Computed values

* rhombohedral CdAlBiTe (cadmium aluminum bismuth telluride) (space group R3m, #160): PBEsol unit cell volume (hexagonal axes, Z = 3) 395.8 Å³, volume per atom 32.98 Å³
* rhombohedral MgY₄ScOs₂ intermetallic (space group R-3m, #166): PBE unit cell volume (hexagonal axes) 538.0 Å³, number of formula units Z 3
* orthorhombic SrSn₂Se₄ (strontium tin selenide) (space group Fdd2, #43): vdW-DF3-opt2 (remark: it relaxed far from the starting structure) volume of the conventional unit cell (Z = 32) 6621 Å³
* orthorhombic ordered W₀.₇₅Mo₀.₂₅Ge₀.₂₅Si₁.₇₅ (space group Imm2, #44): PBEsol conventional cell volume 325.9 Å³, number of atoms in the cell 24
* monoclinic Na₃ScB₂O₆ (space group P2₁/c, #14): r2SCAN unit cell volume (Z = 2) 264.2 Å³
* rhombohedral ordered Mg₀.₄Hg₀.₆S (space group R-3m, #166): PBEsol unit cell volume (hexagonal axes, 30 atoms) 577.5 Å³
* orthorhombic TaNbW₂Si₈ (tantalum niobium tungsten silicide) (space group Cmm2, #35): PBEsol conventional cell volume 333.3 Å³, number of formula units Z 2
* tetragonal BiAsO₄ (space group I4₁/amd, #141): r2SCAN volume of the conventional unit cell (24 atoms) 341.8 Å³